r2SCAN+rVV10 gives BiMoS3 (P-3) a unit cell volume of 1574 Å³, a number of atoms in the cell of 70 and a volume per atom of 22.49 Å³.

r2SCAN+rVV10 gives AuSb2H4F16 (P-1) a unit cell volume of 274.4 Å³ and a number of atoms in the cell of 23.

DFT-r2SCAN gives Mg5Pd2Ga5 (C2/m) a unit cell volume (Z = 2) of 431.5 Å³.

DFT-r2SCAN gives Sc6Pt5Ga (P2/m) a unit cell volume (Z = 1) of 215.2 Å³.

PET-OMAD-S (machine-learned potential) gives MgCdHg2S4 (I-42m) a unit cell volume (16 atoms) of 390.3 Å³.

PET-OMAD-S (machine-learned potential) predicts that Zr3ReAl3Si2 (P-62m) has a unit cell volume of 152.5 Å³ and a number of formula units Z of 1.

HISS predicts that Hg2SnGeP4 (I-4) has a unit cell volume of 373.7 Å³, a number of formula units Z of 2 and a volume per atom of 23.36 Å³.

PET-MAD-S 1.6 (machine-learned potential) predicts that RaSb2O6 (P-31m) has a unit cell volume (Z = 1) of 148.1 Å³.

PET-OMat-S (machine-learned potential) gives TiWAl6 (C2/m) a unit cell volume of 246.5 Å³ and a number of formula units Z of 2.

DFT (LDA) predicts that Cd2Y6Ga3Si (I4mm) has a unit cell volume of 525.0 Å³ and a number of formula units Z of 2.

DFT-HSE06 predicts that ordered MgSn0.5Si0.5As2 (I-4) has a unit cell volume (16 atoms) of 408.0 Å³ and a volume per atom of 25.50 Å³.

DFT-PBEsol gives Ga2LuInO6 (R3) a unit cell volume (hexagonal axes, Z = 3) of 350.4 Å³.

HSE06+D3 predicts that InBrI2 (P-1) has a unit cell volume of 359.6 Å³, a number of atoms in the cell of 8 and a volume per atom of 44.95 Å³.

MS1 predicts that Al6P2As3Sb (P3m1) has a unit cell volume (12 atoms) of 280.1 Å³ and a volume per atom of 23.34 Å³.

DFT-r2SCAN gives K2Li2TiO4 (P21/c) a unit cell volume (Z = 4) of 510.8 Å³.

DFT-PBEsol gives RbBr (rubidium bromide) (P63/mmc) a unit cell volume (4 atoms) of 159.8 Å³ and a volume per atom of 39.94 Å³.

r2SCAN+rVV10 gives La2O2Te (lanthanum oxytelluride) (I4/mmm) a unit cell volume of 221.2 Å³ and a number of formula units Z of 2.

MS2 gives Na3SeH (Pm-3m) a unit cell volume of 90.34 Å³ and a number of formula units Z of 1.

DFT-PBE gives ScMn4Ni5Sn5 (R3m) a unit cell volume (hexagonal axes, 45 atoms) of 785.7 Å³ and a volume per atom of 17.46 Å³.

DFT-HSE06 gives HfNF (R-3m) a unit cell volume (hexagonal axes, 18 atoms) of 208.1 Å³.

DFT-r2SCAN gives monoclinic TaNi3 a unit cell volume of 192.0 Å³ and a number of atoms in the cell of 16.

SevenNet-0 (machine-learned potential) predicts that Hf2ZrN2 (R3m) has a unit cell volume (hexagonal axes) of 213.2 Å³, a number of atoms in the cell of 15 and a volume per atom of 14.21 Å³.

PBE+U gives PtV2O6 (Cmmm) a unit cell volume (Z = 2) of 439.4 Å³ and a volume per atom of 24.41 Å³.

DFT-r2SCAN predicts that KVB2O6 (Cm) has a unit cell volume (20 atoms) of 258.4 Å³ and a volume per atom of 12.92 Å³.

DFT-r2SCAN predicts that Lu2RuO6 (Pbca) has a unit cell volume (72 atoms) of 879.1 Å³.

r2SCANh gives orthorhombic LaScO3 (Pnma) a unit cell volume of 265.2 Å³ and a number of formula units Z of 4.

DFT-r2SCAN gives K4H2ClBr (P2/m) a unit cell volume (8 atoms) of 227.9 Å³.

r2SCAN+rVV10 gives NaBaSn (Imm2) a unit cell volume (12 atoms) of 413.4 Å³.

DFT-r2SCAN gives Ti2Cr2CN (Imma) a unit cell volume of 253.2 Å³ and a number of formula units Z of 4.

DFT-r2SCAN predicts that CoPtCu4 (P-3m1) has a unit cell volume of 73.80 Å³ and a number of formula units Z of 1.

MACE-MPA-0 (machine-learned potential) predicts that HfZr2NbO8 (Pmm2) has a unit cell volume of 136.8 Å³ and a number of formula units Z of 1.

r2SCAN+D4 predicts that γ′-Ni3Al (Pm-3m) has a unit cell volume of 43.44 Å³ and a number of atoms in the cell of 4.